formula & space group & method & result \\
\hline
FePtGaO6 & P-31c & hybrid DFT (HSE06) & max. abs. magnetic moment per Fe atom (within atomic spheres) 4.04 μ_B; max. abs. magnetic moment per O atom (within atomic spheres) 0.41 μ_B; max. abs. magnetic moment per Pt atom (within atomic spheres) 0.35 μ_B \\
Hg2Cs2F7 & No. 2 & hybrid DFT (HSE06) & max. abs. magnetic moment per F atom (within atomic spheres) 0.24 μ_B; max. abs. magnetic moment per Hg atom (within atomic spheres) 0.17 μ_B \\
PaSc3Tl3S8 & No. 166 & hybrid DFT (HSE06) & max. abs. magnetic moment per Pa atom (within atomic spheres) 0.86 μ_B \\
CoSrKBr5 & No. 15 & hybrid DFT (HSE06) & max. abs. magnetic moment per Co atom (within atomic spheres) 2.63 μ_B \\
NbO2F5 & No. 44 & hybrid DFT (HSE06) & max. abs. magnetic moment per O atom (within atomic spheres) 0.57 μ_B \\
V5O12 & P1 & hybrid DFT (HSE06) & max. abs. magnetic moment per V atom (within atomic spheres) 0.68 μ_B; max. abs. magnetic moment per O atom (within atomic spheres) 0.10 μ_B \\
Pa3CeCa4N8 & No. 166 & hybrid DFT (HSE06) & max. abs. magnetic moment per Ce atom (within atomic spheres) 0.87 μ_B; max. abs. magnetic moment per Pa atom (within atomic spheres) 0.13 μ_B \\
TaFeSr2O6 & No. 225 & hybrid DFT (HSE06) & max. abs. magnetic moment per Fe atom (within atomic spheres) 4.06 μ_B \\